First-principles data

Mg4Bi2O (space group I4/mmm) by MACE-MPA-0 (machine-learned potential) (remark: without LO-TO splitting) => highest zone-center phonon 385 cm-1
CaFePoO6 (space group P-31c) by r2SCAN+U => field gradient Vzz (Ca) -2.02 ×10²¹ V/m², field gradient's asymmetry (Ca) 0.38, quadrupole coupling size (Ca) 1.99 MHz, highest NQR line (Ca) 0.421 MHz, field gradient Vzz (Fe) -0.92 ×10²¹ V/m², field gradient's asymmetry (Fe) 0.76
TiAs2O7 (space group P21/c) by r2SCAN shifted to the HSE06 gap => refractive index at 589 nm (along b) 1.88, refractive index at 589 nm (nearly perpendicular to the ab plane) 1.89, refractive index at 589 nm (at 6° from a) 1.93
SrPdF6 (space group R-3), electrons by r2SCAN+SOC (remark: The electrons are so heavy that they may hop rather than move in bands, which the calculation assumes) => Seebeck coefficient at 300 K (doping 1e+18 per cm³) -779 μV/K, Seebeck coefficient at 300 K (doping 1e+19 per cm³) -580 μV/K, Seebeck coefficient at 300 K (doping 1e+20 per cm³) -383 μV/K, Seebeck coefficient at 300 K (doping 1e+21 per cm³) -191 μV/K
Mg4HfIn5 (space group P4/mmm) by r2SCAN => wavelength (dip in reflectance) 500 nm, reflectance (dip in reflectance) 67 %
La3GaN (space group Imma) by r2SCAN+rVV10 => volume 25.6 Å³/atom
Sc3PbB (space group Pm-3m) by r2SCAN => states at the Fermi level 0.22 per eV per atom
ZrTiTe4 (space group C2/m) by r2SCAN+rVV10 => nearest neighbours (Ti–Te) 2.80 Å, nearest neighbours (Zr–Te) 2.88 Å
La2Pt2Te (space group P4/mbm) by r2SCAN+rVV10 (remark: metallic, and in good metals electrons carry most of the heat) => bulk over shear modulus 3.86, longitudinal sound speed 3.36 km/s, transverse sound speed 1.47 km/s, mean sound speed 1.66 km/s, Debye temperature 170 K, minimum lattice thermal conductivity 0.41 W/(m K)
BaPd3Au9 (space group C2/m) by r2SCAN => absorption of a small sphere in water (400 to 700 nm) 20 μm²/μm³, absorption of a small sphere in water (700 to 1350 nm) 5.8 μm²/μm³
Ba2LaTaO6 (space group R-3), (0001) plane strained biaxially by -3% by PET-OMat-S (machine-learned potential) => energy relative to the unstrained cell 17.84 meV/atom, mean in-plane stress, positive in tension -5.401 GPa
phosphorus(V) oxide (010) (space group Fdd2), terminated by half a plane of O over O and P, from the bulk band edges by HSE06 => surface ionization energy 11.28 eV